Computed values

Sr-Pt-Zn compound Sr2PtZn (R3m)
functional: DFT-r2SCAN
a-axis length: 4.415 Å
c-axis lattice parameter: 23.63 Å
D_calc: 5.441 g/cm^3
avg. NN distance rNN: 2.890 Å

CaSbS3 (Pnma)
functional: DFT-r2SCAN
Ca 3d partial density of states at the Fermi level per eV per Ca atom: 0.029
Sb 5s partial density of states at the Fermi level per eV per Sb atom: 0.22
Sb 5p partial density of states at the Fermi level per eV per Sb atom: 0.055
S 3p partial density of states at the Fermi level per eV per S atom: 0.23

tungsten mononitride (WN) (Cm)
functional: DFT-r2SCAN
phonon energy at which the cumulative resistivity at 77 K reaches 50% of its total: 14 meV

magnesium germanium phosphide (MgGeP2) (P-4m2)
functional: DFT-r2SCAN
magnetic moment: 0.00 μ_B/atom

SnGeSi2O8 (P-4), nitrogen-for-oxygen substitution (next to 1 Si), 1 in every 16 substituted
functional: DFT-r2SCAN
substitutional energy: 4.93 eV

Ge0.38Sb0.19S0.43 glass
functional: r²SCAN+rVV10
remark: a learned potential made the glass
cv (harmonic, 500 K): 0.375 J/g·K
cv (harmonic, 600 K): 0.379 J/g·K

AgIn2PSe2 (I-4m2)
functional: r²SCAN+rVV10
calculated band gap: 0.33 eV

scheelite-type rubidium perrhenate, +3% (100) biaxial strain, out-of-plane dimension fixed
functional: DFT-r2SCAN
softest optical mode frequency at q = 0 (negative if unstable): 40.18 cm^-1
ε∞ (isotropic average): 2.459
directionally averaged long-wavelength refractive index: 1.568